First-principles data

## Sn$_3$Zn$_4$O$_{10}$ (Pmn2$_1$)
r²SCAN results
incompressibility: 169 GPa